Calculated properties

YbIrO3 (space group Cmcm, No. 63) was studied in r2SCAN, where its nearest neighbours (Ir–O) equals 2.01 Å and its nearest neighbours (Yb–O) equals 2.23 Å.

NaSrZnF6 (space group P312, No. 149) was studied in r2SCAN, where its nearest neighbours (Zn–F) equals 1.94 Å, its nearest neighbours (Na–F) equals 2.23 Å and its nearest neighbours (Sr–F) equals 2.43 Å.

Within r2SCAN, NbMnNi (space group Imma) is found to have a nearest neighbours (Mn–Ni) of 2.43 Å and a nearest neighbours (Nb–Ni) of 2.83 Å.

Within r2SCAN+rVV10, C10H7N5O2 (space group Cc, No. 9) is found to have a nearest neighbours (H–N) of 1.01 Å, a nearest neighbours (C–H) of 1.08 Å, a nearest neighbours (C–N) of 1.16 Å, a nearest neighbours (O–N) of 1.23 Å and a nearest neighbours (N–N) of 1.36 Å.

Within r2SCAN, AcOBr (space group P4/nmm, No. 129) is found to have a nearest neighbours (Ac–O) of 2.49 Å and a nearest neighbours (Ac–Br) of 3.40 Å.

Within r2SCAN, Nb2W4Mo3 (space group P-3m1, No. 164) is found to have a nearest neighbours (W–W) of 2.72 Å, a nearest neighbours (W–Mo) of 2.74 Å and a nearest neighbours (Nb–W) of 2.76 Å.

Ca2Cu5Al12 (space group R-3m, No. 166) was studied in r2SCAN, where its nearest neighbours (Cu–Al) equals 2.55 Å, its nearest neighbours (Cu–Cu) equals 2.60 Å and its nearest neighbours (Ca–Al) equals 3.22 Å.

YbNiSi2 (space group Cmcm, No. 63) was studied in r2SCAN, where its nearest neighbours (Ni–Si) equals 2.24 Å and its nearest neighbours (Yb–Si) equals 3.00 Å.

Within r2SCAN+rVV10, SnSe2 (space group R-3m, No. 166) is found to have a nearest neighbours (Sn–Se) of 2.71 Å.

BaCaTaN3 (space group Cmcm, No. 63) was studied in r2SCAN, where its nearest neighbours (Ta–N) equals 1.91 Å, its nearest neighbours (Ca–N) equals 2.35 Å and its nearest neighbours (Ba–N) equals 2.93 Å.

Within r2SCAN, ScMn4Al8 (space group I4/mmm, No. 139) is found to have a nearest neighbours (Mn–Mn) of 2.52 Å, a nearest neighbours (Mn–Al) of 2.55 Å and a nearest neighbours (Sc–Al) of 2.97 Å.

PdCuZn2 (space group P4/mmm, No. 123) was studied in r2SCAN, where its nearest neighbours (Cu–Zn) equals 2.63 Å and its nearest neighbours (Pd–Zn) equals 2.63 Å.